| compound | space group | system | theory | remark | result | experiment |
|---|---|---|---|---|---|---|
| Co1 Cs2 F4 | No. 139 | - | r2SCAN+U | - | absolute value of eQV_zz/h at the cobalt nucleus 90.6 MHz; maximum cobalt nuclear quadrupole resonance (NQR) frequency 19.1 MHz | - |
| yttrium oxyorthogermanate | No. 15 | - | DFT-r2SCAN | - | bulk modulus B 84 GPa | - |
| CdO | P42/mnm | - | DFT-r2SCAN | - | heat of formation -1.15 eV/atom | CdO (fcc, Fm-3m): formation enthalpy -258.2 kJ/mol (298 K) |
| ordered Ca₂IrIn₀.₅Ga₀.₅N | No. 139 | - | rMS-RPBEl | - | average volume per atom 20.2 Å³ per atom | - |
| ordered AlP₀.₂₅As₀.₇₅ | No. 38 | - | PET-OMat-S (machine-learned potential) | - | softest optical mode frequency at q = 0 (negative if unstable) 71.22 cm-1; orientation-averaged phonon thermal conductivity at 300 K 47.96 W m-1 K-1; average κL at 300 K (isotopically pure) 47.96 W m-1 K-1 | - |
| CsAg4Cl7 | Immm | - | r2SCAN+rVV10 | - | Cs RMS displacement per axis at 0 K 0.054 Å; Ag RMS displacement per axis at 0 K 0.048 Å; Cl RMS displacement per axis at 0 K 0.066 Å | - |
| Ba1 Cs1 Np1 O4 | No. 107 | - | DFT-r2SCAN | - | calculated minimum direct band gap 1.21 eV; calculated band gap including spin-orbit coupling 0.62 eV | - |
| Hg1 Pd6 Pu1 | No. 123 | - | DFT-r2SCAN | - | density of states at the Fermi level with spin-orbit coupling 0.36 per eV per atom | - |
| Bi1 Lu1 O3 | No. 161 | - | DFT-r2SCAN | - | bulk modulus B 59 GPa | - |
| Bi2 Hf3 Ru8 Sc3 (110) | No. 221 | - | RPBE | - | RPBE E_ads(N₂, molecular) -1.28 eV | - |
| Al1 Cr1 Ru2 | No. 123 | - | DFT-r2SCAN | - | bulk modulus B 235 GPa | - |
| Ca2 Mg1 Pt4 Sn3 | No. 115 | - | DFT-r2SCAN | - | interband imaginary permittivity ε″ at 3 eV 7.6; interband imaginary permittivity ε″ at 5 eV 5.7 | - |
| ordered WSi₀.₅Ge₀.₅ | No. 10 | - | DFT-r2SCAN | - | density of electronic states g(E) within roughly 0.2 eV on either side of the Fermi level 0.607 states/eV per atom; mean Fermi velocity ⟨vF⟩ 6.975 10⁵ m/s | - |
| Dy3 Fe6 Ge5 | No. 71 | - | DFT-r2SCAN | 4f moments left out | total magnetic moment per atom 0.00 μB/atom | - |
| monoclinic aluminum orthoniobate | - | strained +3% in shear between [100] and [010] | DD-RSH-CAM | - | calculated min. direct gap 7.082 eV | - |
| Er₂MgSe₄ spinel | - | temp. 600 K | r2SCAN+rVV10 | - | wavenumber below which vibrational modes carry 50% of the heat current 28 cm-1; wavenumber below which vibrational modes carry 90% of the heat current 79 cm-1 | - |
| Cu3 Ga1 | No. 44 | - | DFT-r2SCAN | - | optical dielectric constant (real part, 633 nm) -13; Im(ε) at 633 nm 11 | - |
| P212121 Ag2SiO3(001) on Pnma Rb2ZnCl4(001) | - | - | r2SCAN+rVV10 with HSE06 band edges | - | barrier height for holes going from Ag₂SiO₃ to Rb₂ZnCl₄ 1.49 eV; barrier height for electrons going from Rb₂ZnCl₄ to Ag₂SiO₃ -2.46 eV | - |
| Hf2N2S | Immm | S on N's site | r2SCAN with HSE06 band edges | - | no. of unpaired e⁻ (charge +1) 0.00; no. of unpaired e⁻ (charge 0) 1; no. of unpaired e⁻ (charge -1) 2; no. of unpaired e⁻ (charge -2) 1; no. of unpaired e⁻ (charge -3) 0.00 | - |
| Cu3Al | Immm | - | DFT-r2SCAN | - | unscreened Drude ħω_p 8.62 eV; smallest principal Drude plasma energy ħω_p 8.16 eV; first (lowest) plasmon energy 17.91 eV; localized surface plasmon resonance quality factor −ε1/ε2 at 633 nm 3.8; total solar absorptance of an opaque surface 22 %; visible light transmittance of a 10 nm film 53 % | - |
| Rb2HgB9Se9 | P-1 | - | DFT-r2SCAN | - | single-crystal elastic constant C11 15.0 GPa; single-crystal elastic constant C12 9.2 GPa; single-crystal elastic constant C13 13.9 GPa; single-crystal elastic constant C22 17.6 GPa; single-crystal elastic constant C23 14.2 GPa; single-crystal elastic constant C33 29.4 GPa | - |
| H3 La2 Sb1 (201̄) | No. 12 | - | DFT-r2SCAN | - | surface ionization energy 3.80 eV | - |
| Pt(111) (Fm3̄m) on a SrMg₂Bi₂(0001) (P3̄m1) substrate | - | - | r2SCAN+rVV10 | - | shortest interatomic distance across the interface 2.59 Å; interface dipole Δ 2.50 eV | - |
| Hg1 Li2 Se4 Sn1 | No. 121 | - | r2SCAN+rVV10 | - | average volume per atom 25.7 Å³ per atom | - |